Simulation summary

CsLa2AgS4 in No. 63 by r2SCAN+rVV10 -> cell volume V 898.9 Å³, number of formula units Z 4